First-principles data

formula & symmetry & method & result \\
\hline
cubic FeSc3O & Pm-3m, #221 & PET-OMat-S (machine-learned potential) & unit cell volume 87.10 Å³; number of formula units Z 1; volume per atom 17.42 Å³ \\
CuPt & P4/nmm & TM & unit cell volume (4 atoms) 52.83 Å³; volume per atom 13.21 Å³ \\
β-brass (CuZn) & Pm-3m & GGA-PBEsol & unit cell volume 24.72 Å³; number of atoms in the cell 2; volume per atom 12.36 Å³ \\
Ge4SSe2Te & Pm & rev-vdW-DF2 & unit cell volume 192.9 Å³; number of formula units Z 1 \\
orthorhombic NiMn & Cmmm, #65 & PET-OMat-S (machine-learned potential) & unit cell volume (Z = 6) 137.3 Å³ \\
tetragonal Nb2TaP3 & I41md, #109 & HISS & unit cell volume 372.2 Å³; number of formula units Z 4 \\
ZrSiO4 & P2 & GGA-PBEsol & unit cell volume 303.2 Å³; number of atoms in the cell 18 \\
YSc2Ga & P4/mmm & r2SCAN meta-GGA & unit cell volume 95.40 Å³; number of formula units Z 1 \\
monoclinic Ba5SiO4Cl6 & C2/c, #15 & r2SCAN meta-GGA & unit cell volume 1598 Å³; number of atoms in the cell 64; volume per atom 24.97 Å³ \\
triclinic SnPb2Si3C6 & P1, #1 & HSE06 hybrid DFT & unit cell volume 165.1 Å³; number of formula units Z 1 \\
monoclinic HfDy2O5 & C2/c, #15 & r2SCAN meta-GGA & unit cell volume (32 atoms) 432.3 Å³ \\
B19 PtTi & - & rev-vdW-DF2 & unit cell volume 61.60 Å³; number of formula units Z 2 \\
cubic MnCo4AgTe8 & F-43m, #216 & r2SCAN meta-GGA & unit cell volume (56 atoms) 1314 Å³; volume per atom 23.46 Å³ \\
rhombohedral Sn4BaSbSe4 & R-3m, #166 & GGA-PBE & unit cell volume (hexagonal axes, 30 atoms) 900.0 Å³ \\
Ba9Ca17PdO27 & P3m1 & r²SCAN0 & unit cell volume (Z = 1) 850.0 Å³ \\
rhombohedral ruthenium aluminide & R-3m, #166 & GGA-PBEsol & unit cell volume (hexagonal axes, 6 atoms) 79.08 Å³ \\